vdW-DF3-opt2 run on RbAgH2I4 (I222) finished: cell volume V = 527.3 Å³, number of formula units Z = 2
r2SCAN+U+rVV10 run on ordered Na₀.₅Li₀.₅NiIO₆ (P2) finished: cell volume V = 202.7 Å³, number of atoms in the cell = 18
r²SCAN run on K₃Ta(O₂)₄ (I4̄2m) finished: cell volume V = 360.0 Å³, number of atoms in the cell = 24
WC run on MgCdS2 (P1) finished: cell volume V (8 atoms) = 186.9 Å³
HSEsol run on NaCl-type MgSe finished: cell volume V = 160.4 Å³, number of atoms in the cell = 8
PBEsol run on Mn (Fm3̄m) finished: cell volume V (4 atoms) = 41.42 Å³
HSE06+D3(BJ) run on C22H25Br2NO2S2Pb (P-1) (remark: doubtful: the cell isn't fully relaxed) finished: cell volume V = 1276 Å³, number of formula units Z = 2
BLYP run on EuB₆ (Pm3̄m) finished: cell volume V = 73.36 Å³, number of atoms in the cell = 7